Computed values

compound & symmetry & method & result \\
\hline
PaPt3B2 & Cmmm & r²SCAN & cell volume V (12 atoms) 172.2 Å³ \\
LiBaScSb2 & I-4m2 & r2SCAN0 & conventional cell volume (Z = 2) 302.7 Å³; volume per atom 30.27 Å³ \\
MgRu2ZnGa2Ge2 & Pmn21 & r²SCAN & volume of the unit cell 280.2 Å³; number of formula units Z 2 \\
BaMg2PNO8 & P3 & GGA-PBEsol & unit cell volume (Z = 1) 185.0 Å³ \\
AsSeI & P2_1/c & r2SCAN+rVV10 & cell volume V 360.7 Å³; number of formula units Z 4 \\
MoRh2Cu & I4/mmm & DFT-LDA & cell volume V 105.5 Å³; number of atoms in the cell 8 \\
In5GaAsBi5 & Pmm2 & PBE+D3(BJ) & unit cell volume 335.1 Å³; number of atoms in the cell 12 \\
zinc-blende TiC & F-43m & PET-OMAD-S (machine-learned potential) & cell volume V 102.9 Å³; number of formula units Z 4 \\
Mg4LaZn & P4/mmm & AM05 & volume of the conventional unit cell 137.9 Å³; number of formula units Z 1; volume per atom 22.99 Å³ \\
ScVAs2Br2 & Pm & MACE-MPA-0+D3(BJ) (machine-learned potential) & conventional cell volume (Z = 1) 141.2 Å³; volume per atom 23.54 Å³ \\
BaAc2PtO5 & P4/mbm & r²SCAN & cell volume (18 atoms) 304.4 Å³ \\
GeSi3 & P-3m1 & r²SCAN & unit-cell volume 165.8 Å³; number of formula units Z 2 \\
YScAs & I4/mmm & GGA-PBE & unit cell volume (12 atoms) 269.3 Å³ \\
WZnSi2 & I-4m2 & SevenNet-0 (machine-learned potential) & conventional cell volume 109.7 Å³; number of atoms in the cell 8; volume per atom 13.72 Å³ \\
Ta2Ni3Rh3 & Pmmm & GGA-PBEsol & conventional cell volume (Z = 1) 105.1 Å³ \\
ordered Hf0.5Zr0.5 & P-6m2 & DFT-LDA & cell volume 42.62 Å³; number of atoms in the cell 2 \\
NaVO2 & C2/m & GGA-PBEsol & conventional cell volume (Z = 2) 80.05 Å³ \\
Zn2Ga2Sn2Sb5As & C2 & HSE & cell volume (24 atoms) 714.9 Å³ \\
MgFeCo4O8 & I-4m2 & PBE+U & volume of the unit cell (28 atoms) 274.1 Å³; volume per atom 9.790 Å³ \\
Ca3MgCuSe5 & Imm2 & r²SCAN & cell volume (20 atoms) 468.3 Å³; volume per atom 23.41 Å³ \\
Zr3Pt2AuAl3 & P-62m & r2SCAN+SOC & cell volume V 161.8 Å³; number of atoms in the cell 9 \\
TaMo3Ga2C2 & P3m1 & r²SCAN & unit-cell volume 108.0 Å³; number of atoms in the cell 8 \\
CdIn2SnO6 & R-3 & PBEsol+D3 & unit cell volume (hexagonal axes, 30 atoms) 404.5 Å³; volume per atom 13.48 Å³ \\
ullmannite-type BiIrTe & - & r²SCAN & volume of the unit cell 283.3 Å³; number of atoms in the cell 12 \\